Simulation summary

Within PBE, In₆SbAs₂P₃ in P31m is found to have a cell volume V of 348.3 Å³, a number of formula units Z of 1 and a volume per atom of 29.03 Å³. HgAl₂SnBr₄ in C2/m was studied in PBEsol, where its cell volume V equals 481.7 Å³ and its number of atoms in the cell equals 16. SmB3O6 in C2/c was studied in PET-OMat-S (machine-learned potential), where its cell volume V equals 407.5 Å³, its number of formula units Z equals 4 and its volume per atom equals 10.19 Å³. Within r2SCAN+D3, Re₄Si₇ in Cm is found to have a cell volume V (44 atoms) of 594.0 Å³. Within r2SCAN, SrGa₂Al₆ in P4/mmm is found to have a cell volume V of 168.9 Å³, a number of atoms in the cell of 9 and a volume per atom of 18.77 Å³. Within PET-OMat-S+D3(BJ) (machine-learned potential), B₄Sb₃P in P4̄3m is found to have a cell volume V of 128.1 Å³ and a number of formula units Z of 1. chalcopyrite CdSiAs2 in I-42d was studied in revTPSS, where its cell volume V equals 381.1 Å³, its number of atoms in the cell equals 16 and its volume per atom equals 23.82 Å³. Zr6CoSe2 in P-62m was studied in MACE-MPA-0 (machine-learned potential), where its cell volume V (9 atoms) equals 173.4 Å³ and its volume per atom equals 19.27 Å³. HgSnSeTe in Ima2 was studied in SevenNet-0 (machine-learned potential), where its cell volume V (16 atoms) equals 479.5 Å³ and its volume per atom equals 29.97 Å³. YBiGa₂O₆ in R3 was studied in MACE-MPA-0 (machine-learned potential), where its cell volume V (hexagonal axes) equals 366.2 Å³, its number of atoms in the cell equals 30 and its volume per atom equals 12.21 Å³. Cd₂Ga₂S₅ in C2 was studied in r2SCAN, where its cell volume V equals 423.2 Å³ and its number of atoms in the cell equals 18. Zn6SSe2Te3 in Pm was studied in PET-OMat-S (machine-learned potential), where its cell volume V equals 310.1 Å³, its number of atoms in the cell equals 12 and its volume per atom equals 25.84 Å³. Within MACE-MPA-0+D3(BJ) (machine-learned potential), CsCdAs₃O₆ in R3 is found to have a cell volume V (hexagonal axes) of 671.4 Å³ and a number of atoms in the cell of 33. Np₂Rh₂In in P4/mbm was studied in PET-OMat-S (machine-learned potential), where its cell volume V (Z = 2) equals 208.8 Å³. NbSnS4 in P-3m1 was studied in PBE+D3(BJ), where its cell volume V (Z = 1) equals 121.9 Å³ and its volume per atom equals 20.32 Å³. Within LDA, Tl₃BiS₄ in I4/mmm is found to have a cell volume V of 383.6 Å³, a number of formula units Z of 2 and a volume per atom of 23.97 Å³.